Calculated properties

1. NaCaZnScSi4O12 (C2): r2SCAN meta-GGA m* of holes at 2° from the a-axis 3.3 mₑ, b-axis hole effective mass 4.2 mₑ, hole effective mass mh* at 2° from the (001) normal 9.8 mₑ
2. CrSb3(PO4)6 (R3): r²SCAN+U basal-plane hole effective mass 37 mₑ
3. Rb2MgO2 (Ibam): r2SCAN meta-GGA b-axis hole effective mass 1.6 mₑ, hole mass parallel to the c-axis 2.7 mₑ, a-axis hole mass mh,a 4.0 mₑ
4. RbAsBr4 (Cmcm): r²SCAN+rVV10 a-axis hole mass mh,a 0.11 mₑ, hole mass parallel to the c-axis 1.1 mₑ, b-axis hole effective mass 11 mₑ